Calculated properties

Q: What does DFT-r2SCAN give for ZrCuSiAs-type AsLaOZn (P4/nmm, No. 129) (600 K)?
A: The median mean free path of heat-carrying phonons is 9.2 nm, the median heat-carrier speed is 2.4 km/s and the median heat-carrier lifetime is 4.7 ps.

Task: estimate the DFT-r2SCAN result for Pr3Si2O8Cl (C2/c) (at 300 K).
Answer: median mean free path of heat-carrying phonons 20 nm, median heat-carrier speed 2.7 km/s and median heat-carrier lifetime 5.2 ps